Simulation summary

Within r2SCAN meta-GGA, Ge1 N1 O2 [#6] is found to have a NLO coefficient d_powder of 0.59 pm/V, a d_max for E(2ω) ∥ E(ω) of 1.43 pm/V and a Miller's ratio of 0.150 pm/V. Within r2SCAN meta-GGA, ordered Mg0.5Zn0.5Se0.5S0.5 [#156] is found to have a NLO coefficient d_powder of 5.72 pm/V, a d_max for E(2ω) ∥ E(ω) of 8.35 pm/V and a Miller's ratio of 0.095 pm/V.